Calculated properties

crystal; symmetry; system; theory; remark; result
tetragonal Ba₂TaO₄; I4/mmm, tetragonal; -; DFT (PBEsol); -; "average DOS within approximately ±0.2 eV of the Fermi level 0.296 states/eV per atom; Hill-averaged shear modulus G_H 58.19 GPa; Hill-averaged Young's modulus 151.7 GPa; second-order elastic constant C11 259.9 GPa; second-order elastic constant C12 63.82 GPa; second-order elastic constant C13 74.80 GPa"
rhombohedral Ru₂Ag₂Co; R3m, rhombohedral; -; r2SCAN meta-GGA; -; "average DOS within approximately ±0.2 eV of the Fermi level 0.788 states/eV per atom; spin polarisation in the vicinity of the Fermi level -2.56 %; max. atomic spin moment m_s 1.895 μB"
tetragonal AgSn₄; P4/nbm, tetragonal; -; r2SCAN+SOC; doubtful; average DOS within approximately ±0.2 eV of the Fermi level 0.403 states/eV per atom
tetragonal TiNi₃Al₄; I4/mmm, tetragonal; (100) facet, 5.8 Å film; r2SCAN meta-GGA; -; "average DOS within approximately ±0.2 eV of the Fermi level 0.657 states/eV per atom; spin polarisation in the vicinity of the Fermi level -0.41 %; max. atomic spin moment m_s 1.349 μB"
orthorhombic Zr₅Ru; Cmmm, orthorhombic; -; r2SCAN meta-GGA; -; average DOS within approximately ±0.2 eV of the Fermi level 0.983 states/eV per atom
orthorhombic Dy₂IrRu₃Si₄; C222, orthorhombic; -; TASK; -; "average DOS within approximately ±0.2 eV of the Fermi level 1.168 states/eV per atom; spin polarisation in the vicinity of the Fermi level -67.62 %; max. atomic spin moment m_s 4.691 μB"
orthorhombic ZrIr; Cmcm, orthorhombic; -; AM05; -; average DOS within approximately ±0.2 eV of the Fermi level 0.804 states/eV per atom
triclinic CuAl₅; P-1, triclinic; on the lattice of AgAl5; HSE06 hybrid DFT; -; average DOS within approximately ±0.2 eV of the Fermi level 0.296 states/eV per atom